DFT results

When interstitial Al in amorphous O0.6667Hf0.1667Si0.1667 (mean over sites) is calculated with HSE (remark: this method failed its lab check; a learned potential made the glass), the U_eff (q = +2) is -0.47 eV. When a P vacancy in Ba3Sn2P4 [P2_1/c, no. 14] (site 4e at 0.07 0.68 0.2, in the growth that favours it most) is calculated with r2SCAN+rVV10 with HSE06 band edges (remark: further charges may be stable), the formation energy E_f of the defect with charge +2 for a Fermi level at the top of the valence band is 0.14 eV, the formation energy E_f of the defect with charge +1 for a Fermi level at the top of the valence band is -0.05 eV and the formation energy E_f of the defect with charge 0 for a Fermi level at the top of the valence band is 1.27 eV. When a cubic lead sulfide (100)/cubic magnesium aluminate (100) stack is calculated with r2SCAN+rVV10, the shortest interatomic distance across the interface is 2.27 Å. When Y3Sc2Mg3 [Immm, no. 71] is calculated with r²SCAN, the resistivity–mean free path product along the worst axis is 36.2 ×10⁻¹⁶ Ω m² and the spin polarization of the current is -6 %. When C2H6Cl4STe [P2_1/c, no. 14] is calculated with r2SCAN+rVV10 shifted to the HSE06 gap, the refractive index n (λ → ∞) is 2.06, the ε_inf is 4.23, the n at 589 nm is 2.18, the Δn(λ → ∞) is 0.097, the birefringence (λ = 589 nm) is 0.151 and the νd is 10. We ran r2SCAN+U on BiIn2CrO6 [R3, no. 146] and found that its TN is 4.4 K, its mean-field transition temperature TMF is 5.3 K, its Curie–Weiss θ is -3.0 K, its magnon band width is 1.0 meV, its speed of the fastest magnons is 0.53 km/s and its minimum spin-wave velocity is 0.40 km/s. We ran r²SCAN on Cu2CdSiTeSe3 [Cm, no. 8] and found that its energy above hull (E_hull) is 21 meV/atom, its crystal binding energy relative to isolated atoms is 3.32 eV atom⁻¹, its ρ is 5.53 g/cm3 and its formation energy E_f calculated with spin–orbit coupling (SOC) is -0.397 eV atom⁻¹. When C11H19N3O6 [P-1, no. 2] is calculated with r2SCAN+rVV10, the average Bader charge of C is 0.52 e, the average Bader charge of H is 0.29 e, the average Bader charge of O is -1.27 e and the average Bader charge of N is -1.20 e. When MnGaAl(001) surface [P4_2/mmc, no. 131] (a half-occupied layer of Mn termination above GaAl) is calculated with r²SCAN, the E_vac − EF is 4.04 eV. We ran r²SCAN on SrPu2H8 [C2/m] and found that its mean Sr Bader volume is 17.3 Å3, its mean Pu Bader volume is 19.5 Å3 and its mean H Bader volume is 8.0 Å3. We ran r²SCAN on LaMg4Al2 [Cmmm, no. 65] and found that its absolute value of eQV_zz/h at the aluminum nucleus is 0.843 MHz and its maximum aluminum nuclear quadrupole resonance (NQR) frequency is 0.243 MHz. We ran r2SCAN+rVV10 on TaOBr2Cl [C2/m] and found that its Ta-projected ⟨ωph⟩ is 151 cm⁻¹, its O-projected ⟨ωph⟩ is 426 cm⁻¹, its Br-projected ⟨ωph⟩ is 122 cm⁻¹ and its Cl-projected ⟨ωph⟩ is 189 cm⁻¹.